Calculated properties

| Formula | Symmetry | Case | Method | Remark | Result | expt. |
|---|---|---|---|---|---|---|
| CaZnCdSO₆ | R3 | - | hybrid DFT (HSE06) | doubtful: the cells may differ in a second way, such as a distortion that only some of them made, so their differences needn't come from the stated change | volume per atom 10.7 Å³ per atom | - |
| C₄H₁₄CdCl₂N₂O₅S | P2₁ | - | r2SCAN+rVV10 shifted to the HSE06 gap | - | refractive index n at 26° from [100] (λ = 589 nm) 1.62; real part of the refractive index for E ∥ b at 589 nm 1.66; n at 589 nm along the indicatrix axis 51° from the crystallographic c axis 1.66 | - |
| Ca₂CoNbO₆ | P2₁/m | - | r2SCAN+U shifted to the HSE06 gap | - | refractive index n at 31° from [100] (λ = 589 nm) 2.28; n at 589 nm along the indicatrix axis 31° from the crystallographic c axis 2.29; real part of the refractive index for E ∥ b at 589 nm 2.52 | - |
| NiCO₃(10-14) surface | R-3c | top layer O, then NiCO | r2SCAN+U | - | surface relaxation Δz of the outer O atoms (relative to the slab center, outward positive) -0.04 Å | - |
| CaGaAs | Cmcm | - | DFT (r2SCAN) | - | magnitude of CQ(Ga) 33.8 MHz; frequency of the uppermost Ga NQR line 19.0 MHz; EFG Vzz (As) -12.1 ×10²¹ V/m²; As quadrupolar asymmetry parameter ηQ 0.21; magnitude of CQ(As) 90.9 MHz; frequency of the uppermost As NQR line 45.8 MHz | - |
| Li₆PS₅I | Cc | - | r2SCAN shifted to the HSE06 gap | - | refractive index (589 nm, nearly ⊥ bc plane) 2.03; n at 589 nm along the indicatrix axis 9° from the crystallographic c axis 2.04; real part of the refractive index for E ∥ b at 589 nm 2.05 | - |
| ZnScGaO₄ | R3m | - | DFT (r2SCAN) | - | Zn root mean square displacement (1D RMSD) at 298 K 0.079 Å; Sc root mean square displacement (1D RMSD) at 298 K 0.074 Å; Ga root mean square displacement (1D RMSD) at 298 K 0.062 Å; O root mean square displacement (1D RMSD) at 298 K 0.076 Å | - |
| DySBr | Pmmn | - | r2SCAN+rVV10 | - | shear elastic modulus 17.9 GPa; Young's modulus (Y) 44.0 GPa; Poisson ratio (ν) 0.22; ρ 5.26 g/cm^3; bulk modulus 17.7 GPa; universal anisotropy 3.4 | density = 5.24 g/cm³ (FeOCl type, X-ray density) |
| CaFe5As3 | P21/m | - | r2SCAN+DMFT at 600 K with a fixed double counting | - | percentage of magnetic-ion-derived states at the poorer edge of the DMFT gap Eg, reported as 0 if Eg is zero or set by a wide band 0.00 %; average long-lived magnetic moment of the Fe atoms from DMFT 1.72 μ_B | - |
| Sc₂FeAl₈ | P4/mmm | - | DFT (r2SCAN) | - | average Sc Bader charge 1.30 e; average Fe Bader charge -3.87 e; average Al Bader charge 0.16 e | - |
| La₂Tc₂O₇ | Fd-3m | - | r2SCAN shifted to the HSE06 gap | - | absorption threshold for vertical transitions at α = 10 μm⁻¹ 3.21 eV; coefficient of direct absorption for 589 nm light 0.00 per μm; ideal solar cell efficiency η (thickness L = 0.5 μm, direct absorption) 4.3 % | - |
| CuAlCl₄ | Pna2₁ | - | DFT (r2SCAN) | - | powder d_eff 0.84 pm/V; d_max for E(2ω) ∥ E(ω) 1.60 pm/V; nonlinear optical Miller delta δM 0.103 pm/V | - |
| Sr2N2S | C2/c | - | DFT (r2SCAN) | - | electron effective mass mn* (density of states) 1.6 mₑ; effective DOS Nc (T = 300 K) 4.8e+19 cm⁻³; spacing of the two lowest conduction bands in the spin channel of the CBM 0.04 eV; mh* 3.0 mₑ; density-of-states mass md* for holes 4.8 mₑ; Nv at 300 K 2.7e+20 cm⁻³ | - |
| rutile TiO2 | P42/mnm | B on Ti's site | DD-RSH-CAM | - | trap level Et − Ev (2+/3+) 1.29 eV; trap depth Ec − Et (2+/3+) 2.78 eV; trap level Et − Ev (1-/2+) 1.34 eV; trap depth Ec − Et (1-/2+) 2.73 eV | - |
| In₂HfF₆ | C2/m | - | r2SCAN+rVV10 | - | E_f -3.07 eV/atom | - |
| Rh2ZnIn2 | Immm | - | DFT (r2SCAN) | metallic, and in good metals electrons carry most of the heat | B/G 2.57; compressional wave velocity 4.67 km s⁻¹; S-wave velocity VS 2.36 km s⁻¹; Debye-averaged speed of sound 2.65 km s⁻¹; Debye temperature θD 305 K; κL,min 0.78 W m⁻¹ K⁻¹ | - |
| Zr₂Pd₂Ga₃ | C2/m | - | DFT (r2SCAN) | - | density of states at the Fermi level 0.37 per eV per atom | - |
| Y₂Cu₃AuGa₄ | P-4m2 | - | DFT (r2SCAN) | - | EFG Vzz (Y) 2.73 ×10²¹ V/m²; Y quadrupolar asymmetry parameter ηQ 0.18 | - |
| HfTaPt₁₀ | C2/m | under biaxial strain of -2% in the (001) plane | DFT (r2SCAN) | - | softest optical mode frequency at q = 0 (negative if unstable) 69.69 1/cm | - |
| Tl2HfO3 | Cmcm | - | DFT (r2SCAN) | - | E_f -2.14 eV/atom | - |
| La₄BiPS₂ | P2/m | - | r2SCAN+rVV10 | - | volume per atom 28.5 Å³ per atom | - |
| Ag₃VSe₂S₂ | Cmm2 | - | r2SCAN+rVV10 | - | B/G 3.01; compressional wave velocity 2.83 km s⁻¹; S-wave velocity VS 1.36 km s⁻¹; Debye-averaged speed of sound 1.53 km s⁻¹; Debye temperature θD 152 K; κL,min 0.34 W m⁻¹ K⁻¹ | - |
| Ac₃OsBr₃ | P2₁/m | - | r2SCAN+rVV10 | - | average atomic basin volume of actinium from Bader analysis 28.6 Å^3; average atomic basin volume of osmium from Bader analysis 37.0 Å^3; average atomic basin volume of bromine from Bader analysis 41.9 Å^3 | - |
| RbSF₅ | Pnma | - | DD-r2SCANH with spin-orbit coupling | - | DD-r2SCANH minimum direct gap minus fundamental gap 0.00 eV | - |